First-principles data

Within r2SCAN, ZrCu$_{2}$Zn$_{3}$ [P6$_{3}$/mmc] is found to have a volume-normalized absorption cross section of a small nanosphere in water (400–700 nm) of 16 μm²/μm³ and a volume-normalized absorption cross section of a small nanosphere in water (700–1350 nm) of 4.5 μm²/μm³. Within r2SCAN, PdIr$_{2}$F$_{9}$ [P321] is found to have a magnetic moment per atom of 0.2 μB/atom. Within r2SCAN, the 151Eu Mössbauer spectrum of EuCr2As2 [I4/mmm] is found to have a Eu isomer shift δ (vs. EuF$_{3}$) of -10.7 mm/s, a Eu quadrupole coupling constant of -3.61 mm/s, a main component V$_{zz}$ of the EFG tensor at Eu of -2.87 ×10²¹ V/m² and an EFG asymmetry parameter η at the Eu site of 0.20. Ti6PdAl [C2/m] was studied in r2SCAN (remark: metallic, and in good metals electrons carry most of the heat), where its Pugh's ratio B/G equals 2.41, its longitudinal elastic wave velocity (v$_{l}$) equals 5.80 km s⁻¹, its sound velocity v$_{T}$ (shear mode) equals 3.00 km s⁻¹, its Debye-averaged speed of sound equals 3.36 km s⁻¹, its T$_{D}$ equals 392 K and its minimal lattice thermal conductivity (k$_{min}$) equals 1.0 W m⁻¹ K⁻¹. Hf4Ir4Co2Ni2Al3Ga [Fmm2] was studied in PBEsol, where its heat of formation equals -0.8 eV atom⁻¹. Within r2SCAN+rVV10, Ta-terminated ε-TaN-structured TaN (0001) covered by Tl (0001) is found to have a work of separation of 2.89 J/m², an adhesion energy W$_{ad}$ (capped at twice the metal's surface energy) of 0.938 J/m², an equilibrium contact angle of 0 degrees and a vertical distance across the interface of 2.19 angstrom. Holes in the valence band of Ca$_{3}$As$_{2}$P [P$\bar{6}$2m] was studied in r2SCAN with spin–orbit coupling (remark: The undoped crystal's own electrons and holes change the coefficient by 10 μV/K or more up to 10¹⁹ per cm³ at 300 K, up to 10²⁰ at 600 K and up to 10²⁰ at 900 K, and the second set's often at heavier doping and lower temperature too. Those values, of which some even have their sign reversed, hang on the gap, and on giving electrons and holes the same relaxation time. r2SCAN usually makes a gap too narrow. HSE06 gives these bands a gap of 0.37 eV), where its 600 K Seebeck coefficient when doped to 1e+18 carriers per cubic centimeter equals -164 uV/K, its 600 K Seebeck coefficient when doped to 1e+19 carriers per cubic centimeter equals -108 uV/K, its 600 K Seebeck coefficient when doped to 1e+20 carriers per cubic centimeter equals 134 uV/K and its 600 K Seebeck coefficient when doped to 1e+21 carriers per cubic centimeter equals 57 uV/K. Within LDA, Ca$_{4}$AuO$_{5}$ [I4/m] is found to have a density of electronic states g(E) within roughly 0.2 eV on either side of the Fermi level of 0.464 states/eV per atom. Within r2SCAN+rVV10, NbMoSe$_{4}$ [P$\bar{6}$m2] is found to have a second-order elastic constant C$_{11}$ of 168 GPa, a second-order elastic constant C$_{12}$ of 52.5 GPa, a second-order elastic constant C$_{13}$ of 14.9 GPa, a second-order elastic constant C$_{33}$ of 39.6 GPa and a second-order elastic constant C$_{44}$ of 11.3 GPa. NbRu$_{6}$In$_{5}$ [Cmmm] was studied in r2SCAN, where its interband part of Im ε(ω) at a photon energy of 0.5 eV equals 46, its interband part of Im ε(ω) at a photon energy of 0.75 eV equals 23, its interband part of Im ε(ω) at a photon energy of 1 eV equals 16, its interband part of Im ε(ω) at a photon energy of 1.25 eV equals 13, its interband part of Im ε(ω) at a photon energy of 1.5 eV equals 13 and its interband part of Im ε(ω) at a photon energy of 2 eV equals 20. Within HSE12s, Zr2PdGe2 [P4/mbm] is found to have a density of electronic states g(E) within roughly 0.4 eV on either side of the Fermi level of 0.347 states/eV per atom. Mg$_{2}$Pt$_{4}$In$_{3}$ [Cmce] was studied in r2SCAN, where its CIE 1976 lightness equals 82, its CIELAB a* equals 1, its CIELAB b* equals 8 and its C*$_{ab}$ equals 8. Within r2SCAN, Nb$_{12}$Rh$_{3}$Ir [Pmmm] is found to have an average interband ε₂ between 800 and 2500 nm of 68. La$_{2}$RhZn$_{4}$Ga$_{3}$ [P$\bar{4}$m2] was studied in r2SCAN, where its mean atomic volume equals 19 A^3/atom. Rb$_{3}$Ce$_{2}$BiTe$_{6}$ [C2/m] was studied in r2SCAN+rVV10, where its electron DOS effective mass equals 15 m_0, its effective DOS N$_{c}$ (T = 300 K) equals 1.5e+21 cm⁻³, its spacing of the two lowest conduction bands in the spin channel of the CBM equals 0.00 eV, its ΔE from CBM to opposite-spin CBM equals 0.55 eV, its m*$_{DOS}$,h equals 17 m_0 and its N$_{V}$ (300 K) equals 1.8e+21 cm⁻³. The (100) surface of Rb2AgVSe4 [Fddd] (4.4 Å film) was studied in PBEsol, where its surface energy γ equals 0.7 J/m². MoGa$_{2}$Si [P1] was studied in r2SCAN, where its mean atomic volume equals 15 A^3/atom. Within r2SCAN+rVV10, Mn$_{2}$TiTe$_{6}$ [C2/m] (remark: without LO-TO splitting) is found to have a highest phonon wavenumber at q = 0 (without LO–TO splitting) of 246 cm-1. ScTeI [Pmmn] was studied in r2SCAN+rVV10, where its mean atoms-in-molecules (AIM) basin volume for Sc equals 11.6 Å³, its mean atoms-in-molecules (AIM) basin volume for Te equals 42.2 Å³ and its mean atoms-in-molecules (AIM) basin volume for I equals 47.0 Å³. Within r2SCAN, TiGe$_{2}$O$_{6}$ [C2] is found to have a magnetic moment per atom of 0.0 μB/atom. N-type carriers in chalcopyrite BeSnP$_{2}$ was studied in HSE06 with spin–orbit coupling, where its 600 K Seebeck coefficient when doped to 1e+18 carriers per cubic centimeter equals -561 uV/K, its 600 K Seebeck coefficient when doped to 1e+19 carriers per cubic centimeter equals -364 uV/K, its 600 K Seebeck coefficient when doped to 1e+20 carriers per cubic centimeter equals -182 uV/K and its 600 K Seebeck coefficient when doped to 1e+21 carriers per cubic centimeter equals -84 uV/K. the (105) tetragonal YSi$_{2}$ surface (outermost layer Si, subsurface Y, Si and Si) was studied in r2SCAN, where its workfunction equals 3.8 eV. In experiments on YSi2 (phase not stated), the work function is 3.2 eV (thermionic emission). Within r2SCAN, NiAl$_{6}$Si$_{2}$ [P$\bar{6}$2m] is found to have a calculated electronic band gap of 0.0 eV. NaPbTi$_{2}$O$_{6}$ [C2/c] was studied in r2SCAN, where its Drude plasma frequency equals 0.71 eV, its square root of the mean-square Fermi velocity equals 1.45 ×10⁵ m/s, its ρλ equals 152 ×10⁻¹⁶ Ω m², its ħω_p,min equals 0.16 eV, its largest intraband plasma frequency equals 1.20 eV and its resistivity–mean free path product along the best axis equals 54.8 ×10⁻¹⁶ Ω m². BiIn$_{2}$Se$_{4}$ [P4/nnc] (temp. 300 K) was studied in r2SCAN+rVV10, where its lattice thermal conductivity along the a axis equals 1.5 W m⁻¹ K⁻¹, its lattice thermal conductivity along the b axis equals 1.5 W m⁻¹ K⁻¹ and its κ$_{L}$ along c equals 2.5 W m⁻¹ K⁻¹. Within r2SCAN, Y$_{3}$ONTe$_{2}$ [Pnma] (temp. 300 K) is found to have a size of cubic forces relative to harmonic forces in per cent for classical thermal motion of 15, a percentage of the inverse lifetime of heat-carrying phonons due to four-phonon collisions of 7 and a coherences' conductivity κ$_{C}$ as a percentage of total lattice thermal conductivity of 6. Within r2SCAN, Sn$_{2}$(SO$_{4}$)$_{3}$ [R$\bar{3}$] is found to have a mean net atomic charge of Sn from Bader analysis of 2.20 e, a mean net atomic charge of S from Bader analysis of 4.08 e and a mean net atomic charge of O from Bader analysis of -1.39 e. Within HSE06 with spin–orbit coupling, electrons in InAsS4 [I-4] is found to have a 600 K Seebeck coefficient when doped to 1e+18 carriers per cubic centimeter of -558 uV/K, a 600 K Seebeck coefficient when doped to 1e+19 carriers per cubic centimeter of -362 uV/K, a 600 K Seebeck coefficient when doped to 1e+20 carriers per cubic centimeter of -177 uV/K and a 600 K Seebeck coefficient when doped to 1e+21 carriers per cubic centimeter of -73 uV/K. spinel Co$_{3}$S$_{4}$ was studied in r2SCAN, where its VB1–VB2 splitting in the spin channel of the VBM equals 0.00 eV. Within rVV10, Mg$_{2}$Pt$_{5}$Cu [I4/mmm] is found to have a heat of formation of -0.6 eV atom⁻¹. triclinic IrTe$_{2}$ was studied in r2SCAN+rVV10, where its 5d orbital population per Ir atom (occupied states) equals 8.1, its band center ε_5d − E$_{F}$ of occupied Ir states equals -2.88 eV, its 5s orbital population per Te atom (occupied states) equals 1.9, its band center ε_5s − E$_{F}$ of occupied Te states equals -11.67 eV, its 5p orbital population per Te atom (occupied states) equals 4.0 and its band center ε_5p − E$_{F}$ of occupied Te states equals -3.56 eV. Within r2SCAN and r2SCAN+rVV10, W$_{3}$Se$_{4}$S$_{2}$ [P$\bar{6}$m2] is found to have an ε$_{inf}$ of 10.9, an ε$_{ionic}$ of 0.09, a refractive index n of 3.30, a birefringence of 1.404, a sub-gap reflectivity R of 0.287 and an electronic part of the polarisability (α$_{el}$) of 33.6 Å³ per formula unit.